r²SCAN gives the (101) surface plane of CeMgScN3 [Imm2] (remark: may be polar) a surface formation energy of 1.3 J m⁻².
r²SCAN predicts that the (010) surface plane of Ag4TeO5 [P-1] (remark: perhaps lowered by a distortion) has a surface formation energy of 0.5 J m⁻².
r²SCAN predicts that the (101) surface plane of TiCoB3 [Cmcm] (ISPIN = 1) has a surface formation energy of 3.0 J m⁻².
r²SCAN predicts that the (01-12) surface plane of Li2ZrWO6 [R3] (remark: may be polar) has a surface formation energy of 1.4 J m⁻².
r²SCAN predicts that the (110) surface of VFeGa [I4mm] (18.1 Å film) has a surface formation energy of 1.9 J m⁻².
r²SCAN predicts that the (110) surface plane of MnIr4 [I4/m] (terminated by half a plane of Mn, with Ir beneath) has a surface formation energy of 3.0 J m⁻².
GGA-PBEsol gives the (11-20) surface plane of ScAu2Zn2Ga [P-3m1] (t_film = 8.9 Å) a surface formation energy of 1.1 J m⁻².
r²SCAN predicts that the (11-23) surface plane of Zr2V3Al [P6_3/mmc] has a surface formation energy of 2.0 J m⁻².
DFT-LDA predicts that the (11-20) surface plane of CsBr3 [R-3m] (t_film = 16.0 Å) (remark: doubtful: it includes the strain energy of another functional's geometry) has a surface formation energy of 0.1 J m⁻².
r²SCAN gives the (001) surface plane of Nb2AuSn [I4/mmm] (terminated by half a plane of AuSn, with 2 Nb beneath) a surface formation energy of 2.0 J m⁻².
r²SCAN predicts that the (21-31) surface plane of Ca2Pd3Ag14 [R-3m] has a surface formation energy of 1.0 J m⁻².
r²SCAN predicts that the (331) surface plane of Zr3AlGe2Si3 [Cmcm] has a surface formation energy of 1.6 J m⁻².
r2SCAN+rVV10 predicts that the (102) surface plane of In2GeTe [I-42d] has a surface formation energy of 0.6 J m⁻².
r2SCAN+rVV10 predicts that the (130) surface plane of NaSn3Te4 [Cmmm] has a surface formation energy of 0.4 J m⁻².
r²SCAN predicts that the (105) surface plane of ThSi2-type GdSi2 has a surface formation energy of 0.7 J m⁻².
r2SCAN+rVV10 predicts that the (100) surface plane of Tl2B12H12 [Fm-3] has a surface formation energy of 0.2 J m⁻².